First-principles data

formula & symmetry & theory & ΔE$_{f}$ [eV/atom] \\
\hline
SnRhEr & P-62m & r²SCAN & -0.98 \\
AgBa$_{2}$O$_{3}$ & Immm & vdW-DF-cx & -2.06 \\
MoSb$_{3}$ & Cmce & r2SCAN+D4 & 0.02 \\
CsTlHg2Sb2 & P-3m1 & r²SCAN & -0.24 \\
Ba$_{2}$LiNS & P4/mmm & LDA & -1.38 \\
CuAuCa$_{2}$ & Fm-3m & SCAN & -0.50 \\
InNiBa & P6$_{3}$/mmc & N12 & -0.06 \\
TlScS$_{2}$O$_{8}$ & P-3m1 & r²SCAN & -2.00 \\
Zn$_{4}$Mg$_{6}$Ac & P-6m2 & r²SCAN & -0.18 \\
Bi$_{2}$Ca$_{2}$RbCs & P4mm & PET-MAD-S 1.6 (machine-learned potential) & -0.92 \\
Pt$_{2}$Ca$_{3}$Sb$_{3}$ & Cmcm & r²SCAN & -1.06 \\
CdHgO$_{2}$ & C2/m & r2SCAN+rVV10 & -0.90 \\